Calculations on PrBr3 [P6_3/m] with PBEsol, quasi-harmonic to first order, at constant pressure yield a heat capacity at constant pressure at 300 K by PBEsol of 99.6 J/(mol K). Measurements on it find a heat capacity of 101.7 J/(mol K) (298.15 K).

With PBEsol, quasi-harmonic to first order, at constant pressure, we obtain for LiPrBr2 [P63/mmc] a heat capacity at constant pressure at 300 K by PBEsol of 102.0 J/(mol K).